Calculated properties

orthorhombic Fr4Au4Se3S (Imm2, #44) (at 3 GPa) was studied in GGA-PBEsol (remark: without LO-TO splitting), where its top optical phonon equals 344 cm-1. Within r²SCAN, hexagonal BaPdCu (P-6m2, #187) is found to have a resistivity times mean free path along worst axis of 44.8 ×10⁻¹⁶ Ω m².